Calculations on PbBa3O5 (P-43m, #215) with MS2 yield a volume of the conventional unit cell (9 atoms) of 191.8 Å³.

Calculations on AlSi3C3N (R3m, #160) with r²SCAN yield a volume of the conventional unit cell (hexagonal axes, 24 atoms) of 248.9 Å³.